Simulation summary

1. Sc4ZrAl5 [P4/mmm]: DFT-r2SCAN density of states at the Fermi energy 0.49 per eV per atom
2. rhombohedral Sr2Cu15Zn2 [R-3m, #166]: DFT-r2SCAN density of states at the Fermi energy 0.33 per eV per atom
3. tetragonal Ca3MgIn12 [P4/mmm, #123]: DFT-r2SCAN density of states at the Fermi energy 0.39 per eV per atom
4. orthorhombic SrPdIn4 [Cmcm, #63]: DFT-r2SCAN density of states at the Fermi energy 0.35 per eV per atom
5. orthorhombic Y3Ru2Ga3 [Cmcm, #63]: DFT-r2SCAN density of states at the Fermi energy 0.54 per eV per atom
6. tetragonal Hf2TiCu2Zn5 [P4/mbm, #127]: DFT-r2SCAN density of states at the Fermi energy 0.34 per eV per atom
7. tetragonal SrAl4 [I4/mmm, #139]: DFT-r2SCAN density of states at the Fermi energy 0.25 per eV per atom
8. FeB4 [Pnnm]: DFT-r2SCAN density of states at the Fermi energy 0.29 per eV per atom
9. Ti3TaC [C2/m]: DFT-r2SCAN density of states at the Fermi energy 1.02 per eV per atom
10. Cu5Ga6 [Immm]: DFT-r2SCAN density of states at the Fermi energy 0.27 per eV per atom
11. hexagonal CaLa2Mg6 [P6/mmm, #191]: DFT-r2SCAN density of states at the Fermi energy 0.73 per eV per atom
12. orthorhombic BaLaZn4 [Imm2, #44]: DFT-r2SCAN density of states at the Fermi energy 0.73 per eV per atom
13. hexagonal Zr6FePd2 [P-62m, #189]: DFT-r2SCAN density of states at the Fermi energy 1.02 per eV per atom
14. ZrNi2Pt [Cmcm]: DFT-r2SCAN density of states at the Fermi energy 0.27 per eV per atom
15. orthorhombic CaNiGe3 [Cmmm, #65]: DFT-r2SCAN density of states at the Fermi energy 0.32 per eV per atom
16. La3IrIn [P21/m]: DFT-r2SCAN density of states at the Fermi energy 0.81 per eV per atom
17. orthorhombic Cu3Au8Al2 [Cmmm, #65]: DFT-r2SCAN density of states at the Fermi energy 0.32 per eV per atom
18. rhombohedral Li3Ir2Ga3 [R3m, #160]: DFT-r2SCAN density of states at the Fermi energy 0.30 per eV per atom
19. monoclinic Li3CeU2S6 [C2/m, #12]: DFT-r2SCAN density of states at the Fermi energy 0.12 per eV per atom
20. rhombohedral La3Pt8Zn [R3m, #160]: DFT-r2SCAN density of states at the Fermi energy 0.41 per eV per atom
21. orthorhombic CaPtGe2 [Cmcm, #63]: DFT-r2SCAN density of states at the Fermi energy 0.38 per eV per atom
22. tetragonal Ag12Au3Ga [P4/mmm, #123]: DFT-r2SCAN density of states at the Fermi energy 0.27 per eV per atom
23. tetragonal Ti2Fe3Al [P4/mmm, #123]: DFT-r2SCAN density of states at the Fermi energy 0.72 per eV per atom
24. tetragonal URu2Zn [P4/mmm, #123]: DFT-r2SCAN density of states at the Fermi energy 0.49 per eV per atom